Simulation summary

crystal	symmetry	theory	volume of the unit cell (Z = 1) [Å³]	volume per atom [Å³]
InRuHfSc	P4mm	hybrid DFT (HSE06)	76.17	19.04